First-principles data

Sc3InS6 (space group R3), interstitial H
functional: DD-RSH-CAM
(+/-) transition level above the valence band: 2.47 eV
(+/-) transition level below the conduction band: 0.27 eV

zinc-blende SiC, vacancy-B pair (V_C–B_Si)
functional: r2SCAN
remark: at or just beyond a band edge in HSE06
(+/0) donor level above the valence band: 1.83 eV

Aurivillius-phase SrBi2Ta2O9 (space group Cmc2_1), Ta vacancy
functional: r2SCAN with HSE06 band edges
(+/0) donor level above the valence band: 0.80 eV
(+/0) donor level below the conduction band: 2.95 eV
(0/-) acceptor level above the valence band: 1.36 eV
(0/-) acceptor level below the conduction band: 2.39 eV
(-/2-) double acceptor level above the valence band: 1.56 eV
(-/2-) double acceptor level below the conduction band: 2.19 eV

amorphous silicon-oxygen (33.3 at.% Si and 66.7 at.% O), C interstitial, averaged over sites
functional: HSE06
remark: this method failed its lab check; a learned potential made the glass; HSE06 spreads holes too much in silica
(-/2-) double acceptor level above the valence band: 7.10 eV
(-/2-) double acceptor level below the conduction band: 0.39 eV
(2+/0) transition level above the valence band: 2.71 eV
(2+/0) transition level below the conduction band: 4.78 eV

CaF2 (space group Fm-3m), Y on Ca's site next to interstitial F
functional: r2SCAN
remark: the host may rearrange around Y_Ca–F_i(-1)
(0/-) acceptor level above the valence band: 7.93 eV

sulvanite-type Cu3TaS4 (space group P-43m), Cu vacancy
functional: r2SCAN with HSE06 band edges
(0/-) acceptor level above the valence band: 0.21 eV
(0/-) acceptor level below the conduction band: 2.71 eV

Ca2Al2Sn2O9 (space group Pbcn), substitutional Sm impurity at the Ca site
functional: HSE06
remark: further charges may be stable; 4f levels left out
(+/0) donor level above the valence band: 4.78 eV
(+/0) donor level below the conduction band: 0.06 eV

trigonal K2GeF6, substitutional Sb impurity at the Ge site
functional: HSE06
(+/0) donor level above the valence band: 5.70 eV
(+/0) donor level below the conduction band: 3.04 eV
(0/-) acceptor level above the valence band: 6.04 eV
(0/-) acceptor level below the conduction band: 2.70 eV

CaMg3GeN4 (space group Cm), substitutional La impurity at the Ca site
functional: r2SCAN with HSE06 band edges
(+/0) donor level above the valence band: 2.30 eV
(+/0) donor level below the conduction band: 0.02 eV

amorphous silicon-nitrogen-oxygen (40 at.% Si, 40 at.% N and 20 at.% O), Cu interstitial, averaged over sites
functional: r2SCAN
remark: the same calculation in HSE06 failed its lab check in oxides; a learned potential made the glass
(2+/+) double donor level above the valence band: -0.22 eV
(+/0) donor level above the valence band: 2.33 eV
(0/-) acceptor level above the valence band: 2.09 eV
(+/-) transition level above the valence band: 2.21 eV

tetragonal Ba2YTaO6, substitutional K impurity at the Ba site
functional: HSE06
(+/-) transition level above the valence band: 0.54 eV
(+/-) transition level below the conduction band: 4.52 eV

amorphous aluminum-hafnium-oxygen (25 at.% Al, 12.5 at.% Hf and 62.5 at.% O), substitutional Zr impurity at the Hf site, averaged over sites
functional: HSE06
remark: this method failed its lab check; a learned potential made the glass
(0/-) acceptor level above the valence band: 5.30 eV
(0/-) acceptor level below the conduction band: 0.43 eV

orthorhombic Sb2Se3 (space group Pnma), interstitial Sb
functional: r2SCAN+rVV10 with HSE06 band edges
(3+/+) transition level above the valence band: 0.58 eV
(3+/+) transition level below the conduction band: 0.83 eV
(+/-) transition level above the valence band: 0.97 eV
(+/-) transition level below the conduction band: 0.44 eV

Mg2CdTe3 (space group Cc), substitutional Al impurity at the Mg site, crystallographic site 4a located at 0, 0.08, 0
functional: HSE06
remark: further charges may be stable
(+/-) transition level above the valence band: 2.59 eV
(+/-) transition level below the conduction band: 0.12 eV

SrSi7P10 (space group P1), interstitial H
functional: HSE06
(+/0) donor level above the valence band: 1.34 eV
(+/0) donor level below the conduction band: 0.02 eV

cuprite (Cu2O), N-Cl pair (N_O–Cl_O)
functional: r2SCAN
remark: Cl_O–N_O(-1) has rearranged away from the named sites; Cl_O–N_O can rearrange into a lower defect
(0/-) acceptor level above the valence band: 0.59 eV

Sr4Se3S (space group P4/mmm), H interstitial
functional: r2SCAN+rVV10 with HSE06 band edges
(+/-) transition level above the valence band: 1.83 eV
(+/-) transition level below the conduction band: 1.27 eV

Bi3SbTe6 (space group R-3m), I on Te's site, site 3a at 0 0 0
functional: r2SCAN+rVV10 with HSE06 band edges
remark: further charges may be stable
(+/0) donor level above the valence band: 0.71 eV
(+/0) donor level below the conduction band: 0.00 eV

GaNbO4 (space group C2/m), Ga vacancy
functional: r2SCAN with HSE06 band edges
(2+/+) double donor level above the valence band: 1.21 eV
(2+/+) double donor level below the conduction band: 3.91 eV
(+/0) donor level above the valence band: 1.88 eV
(+/0) donor level below the conduction band: 3.25 eV

BaCaGa4O8 (space group Imm2), Mg on Ga's site
functional: r2SCAN with HSE06 band edges
(0/-) acceptor level above the valence band: 1.68 eV
(0/-) acceptor level below the conduction band: 3.25 eV

Ca4Ta2O9 (space group P21/c), interstitial H
functional: HSE06
(+/-) transition level above the valence band: 4.37 eV
(+/-) transition level below the conduction band: 1.21 eV

double perovskite Sr2InNbO6 (space group P2_1/c), O vacancy, Wyckoff position 4e at (0.26, 0.73, 0.46)
functional: DD-RSH-CAM
(2+/+) double donor level above the valence band: 4.04 eV
(2+/+) double donor level below the conduction band: 2.50 eV
(+/0) donor level above the valence band: 4.08 eV
(+/0) donor level below the conduction band: 2.46 eV
(0/-) acceptor level above the valence band: 5.06 eV
(0/-) acceptor level below the conduction band: 1.47 eV

Sr2SnS4 (space group Ama2), interstitial H
functional: DD-RSH-CAM
(+/-) transition level above the valence band: 2.97 eV
(+/-) transition level below the conduction band: 1.35 eV

cubic Y2O3, substitutional S impurity at the O site
functional: DD-RSH-CAM
(4+/2+) transition level above the valence band: 2.16 eV
(4+/2+) transition level below the conduction band: 4.89 eV
(2+/0) transition level above the valence band: 2.78 eV
(2+/0) transition level below the conduction band: 4.27 eV